Task: estimate the DFT-r2SCAN result for SrLaOsO6 (P-31c, no. 163).
Answer: Os-site μ_spin magnitude (incl. SOC) 0.40 μB and net spin magnetic moment including spin–orbit interaction 0.92 μB per formula unit

Task: estimate the r2SCAN+U result for HfTaVO6 (P42nm).
Answer: B/G ratio 2.42, longitudinal wave velocity 6.63 km/s, shear sound velocity 3.43 km/s, Debye sound velocity v_D 3.84 km/s, Debye temperature (Θ_D) 504 K and κ_min 1.5 W m⁻¹ K⁻¹

Task: estimate the r2SCAN+U result for Li4V2(HPO4)3(PO4) (P1, no. 1).
Answer: average Li Bader charge 0.91 e, average V Bader charge 1.86 e, average H Bader charge 0.65 e, average P Bader charge 3.88 e and average O Bader charge -1.55 e

Task: estimate the Meep, on r2SCAN result for V6AlSn (P4/mmm, no. 123).
Answer: polarization extinction ratio (PER) of the wire grid at 365 nm 34.7 dB and wire-grid polarizer transmittance at 365 nm 66 %

Q: What does r2SCAN+rVV10 with HSE06 band edges give for Pnnm PtO2(010) on F-43m CdSe(110)?
A: The barrier height for holes going from PtO2 to CdSe is 0.35 eV and the barrier height for electrons going from CdSe to PtO2 is 1.08 eV.

Task: estimate the DFT-r2SCAN result for the (010) facet of Ba31CaTi7SiN32 (P1, no. 1) (remark: perhaps lowered by a distortion).
Answer: surface formation energy 0.58 J m-2

Q: What does r2SCAN+SOC give for ZnRuGa (Cmcm, no. 63)?
A: The DOS within ~0.2 eV of E_F is 0.406 states/eV per atom.

Task: estimate the DFT-r2SCAN result for CrPd12Pt3 (P4/mmm).
Answer: n(Cr 3d) per atom summed over filled states 4.7, Cr 3d-band center vs. E_F (occupied states) -1.95 eV, n(Pd 4d) per atom summed over filled states 9.3, Pd 4d-band center vs. E_F (occupied states) -2.72 eV, n(Pt 5d) per atom summed over filled states 9.0 and Pt 5d-band center vs. E_F (occupied states) -2.95 eV

Q: What does DFT-PBEsol give for AuCu3Sn4 (C2/m, no. 12)?
A: The DOS within ~0.2 eV of E_F is 0.317 states/eV per atom.

Q: What does r2SCAN with HSE06 band edges give for a vanadium-for-Mg substitution in cubic magnesium nitride (remark: further charges may be stable)?
A: The zero-phonon line energy E_ZPL for capture of a hole by the defect with charge +2 is 1.41 eV, the lattice reorganization energy λ (h⁺ capture, initial q = +2) is 0.78 eV, the average phonon energy for hole capture in charge state +2 is 70 meV, the lower limit on the Huang–Rhys factor for hole capture by a center of charge +2 is 11.1 and the emission peak energy for radiative hole capture in charge state +2 is 0.63 eV.

Task: estimate the r2SCAN+rVV10 result for C11H11Fe2NO7S2 (P-1).
Answer: avg. Bader vol. (N) 10.4 Å³, avg. Bader vol. (H) 6.8 Å³, avg. Bader vol. (Fe) 9.5 Å³, avg. Bader vol. (C) 9.1 Å³, avg. Bader vol. (O) 18.8 Å³ and avg. Bader vol. (S) 22.1 Å³

Task: estimate the DFT-r2SCAN result for EuHfGe2O7 (C2, no. 5).
Answer: n(Eu 5d) per atom summed over filled states 0.8, Eu 5d-band center vs. E_F (occupied states) -6.79 eV, Eu 4f-band center vs. E_F (occupied states) -0.11 eV, n(Hf 5d) per atom summed over filled states 1.6 and Hf 5d-band center vs. E_F (occupied states) -7.49 eV

Task: estimate the DFT-r2SCAN result for Rh2CuZn6 (C2/m, no. 12).
Answer: avg. Bader vol. (Rh) 17.0 Å³, avg. Bader vol. (Cu) 11.8 Å³ and avg. Bader vol. (Zn) 12.5 Å³

Task: estimate the HSE06+D3 result for pyrite-type NiS2 (Pa-3) (remark: D3 may have made this false).
Answer: cell length a 5.658 Å
In the lab, it shows a = 5.688 Å (pyrite type, annealed at 900 C and quenched, X-ray powder diffraction).

Task: estimate the DFT-r2SCAN result for the (11-1) facet of Ca2HfO4 (C2/m, no. 12).
Answer: surface formation energy 0.67 J m-2

Q: What does DFT-r2SCAN give for CsTaWO6 (Ima2) (remark: without LO-TO splitting)?
A: The top zone-centre optical mode is 971 cm⁻¹.

Q: What does DFT-HSE06 give for CuMg5O6 (C2, no. 5) (temperature: 300)?
A: The proportion of heat-carrying phonon scattering due to 4-phonon interactions at room temperature (Peierls-Boltzmann equation, HSE06 hybrid functional) is 8.1 %, the phonon mean free path at which the normalized cumulative κ_L reaches 0.5 (BTE with HSE06, T = 300 K) is 12.7 nm and the increase in lattice thermal conductivity on isotopic purification at room temperature (HSE06) is 8.4 %.

Task: estimate the DFT-r2SCAN result for tetragonal gadolinium niobate ((001) plane strained biaxially by +1.2%).
Answer: net spin moment 1.17 μB per atom

Task: estimate the DFT-r2SCAN result for Tl3CuZn2F9 (C2/m, no. 12).
Answer: minimum Cu–F interatomic distance 1.95 Å, minimum Zn–F interatomic distance 1.99 Å and minimum Tl–F interatomic distance 2.76 Å

Task: estimate the DFT-r2SCAN result for Y7Fe4C9 (C2/m, no. 12).
Answer: density of electronic states at ε_F 0.15 per eV per atom

Q: What does DFT-r2SCAN give for disilver trioxide (Fdd2, no. 43)?
A: The powder SHG coefficient is 71.6 pm/V, the maximum second-order NLO coefficient d for co-polarized fundamental and SH waves is 120 pm/V and the nonlinear optical Miller delta δ_M is 0.064 pm/V.

Task: estimate the DFT-r2SCAN result for Cs2NiBrCl5 (I4mm, no. 107) ((001) plane strained biaxially by +1.2%) (remark: doubtful).
Answer: harmonic mean of the directional hole effective masses 1.693 mₑ

Q: What does r2SCAN+rVV10 give for Fm-3m TiN(100) on P-3m1 Ti2O(0001)?
A: The interfacial work of separation is 3.18 J m-2, the shortest nearest-neighbor distance across the interface is 2.04 Å and the work function of TiN minus that of Ti2O is -1.84 eV.

Task: estimate the r2SCAN+rVV10 result for Rb2AuBi (Cmcm, no. 63).
Answer: atomic volume 38.2 Å³ per atom